First-principles data

Formula  Symmetry  Theory  Remark  Result
Al2GaScO6  R3, rhombohedral  SevenNet-l3i5 (machine-learned potential)  -  cell volume V (hexagonal axes, 30 atoms) 295.3 Å³
Zn11Y3  Immm, orthorhombic  r²SCAN  -  cell volume V (28 atoms) 487.8 Å³
Bi3ScS3Te3  Pm  rVV10  -  unit-cell volume (Z = 1) 301.5 Å³
Nb3Se5Cl7  P21/m, monoclinic  GGA-PBE  it relaxed far from the starting structure  volume of the conventional unit cell 949.8 Å³; number of atoms in the cell 30
Si3Ge7  I-4m2  PET-OMAD-S (machine-learned potential)  -  unit cell volume 437.0 Å³; number of formula units Z 2; volume per atom 21.85 Å³
rock salt CrN  Fm-3m, cubic  GGA-PBEsol  not the ground state  cell volume 66.24 Å³; number of formula units Z 4; volume per atom 8.280 Å³
Pd2Ni3Co2Fe  Pm, monoclinic  MACE-MPA-0 (machine-learned potential)  -  unit cell volume 99.36 Å³; number of atoms in the cell 8
ordered InCl0.6I0.4  C2/m, monoclinic  r²SCAN  -  volume of the unit cell (20 atoms) 724.5 Å³; volume per atom 36.22 Å³
Mg2Ni3Al  P63/mmc  r²SCAN  -  cell volume V (12 atoms) 161.8 Å³
MnZnP2O7  P-1, triclinic  r2SCAN+U  -  cell volume V (Z = 2) 255.0 Å³; volume per atom 11.59 Å³
BaSiF6  Fm-3m, cubic  r2SCAN+D3(BJ)  -  unit cell volume (Z = 4) 624.5 Å³
MgCdHg3S5  Imm2  CHGNet 0.3.0 (machine-learned potential)  -  unit cell volume 523.2 Å³; number of atoms in the cell 20; volume per atom 26.16 Å³
B4P3Bi  Amm2, orthorhombic  GGA-PBEsol  -  volume of the conventional unit cell (16 atoms) 215.6 Å³; volume per atom 13.48 Å³
δ′-NbN  -  r²SCAN  -  unit-cell volume 42.62 Å³; number of formula units Z 2; volume per atom 10.65 Å³
Ni5In3  Cmmm  GGA-PBEsol  -  conventional cell volume (Z = 2) 219.9 Å³
ordered TiSi0.5Ge1.5  Pc, monoclinic  GGA-PBE  -  unit cell volume (12 atoms) 189.2 Å³; volume per atom 15.77 Å³
FeCoMnNi  Pmmm  GGA-PBEsol  -  cell volume V 41.47 Å³; number of formula units Z 1
Sb2Te3  C2/m, monoclinic  r2SCAN+D4  -  unit cell volume (Z = 4) 676.0 Å³
NbCoPd7  Imm2  r²SCAN  -  cell volume V 266.0 Å³; number of formula units Z 2; volume per atom 14.78 Å³
BeBa2F6  C2/c, monoclinic  r²SCAN  -  unit-cell volume 571.7 Å³; number of formula units Z 4
cubic BAs  -  AFQMC  -  cell volume V (Z = 4) 109.1 Å³
MgZnPb2Br8  C2/m  HSE06+D3(BJ)  -  unit-cell volume 705.6 Å³; number of atoms in the cell 24
LaRbO2  R-3m, rhombohedral  optB88-vdW  -  cell volume (hexagonal axes, 12 atoms) 238.1 Å³; volume per atom 19.84 Å³
Al4N3P  P3m1, trigonal  rev-vdW-DF2  -  unit cell volume (8 atoms) 100.9 Å³; volume per atom 12.61 Å³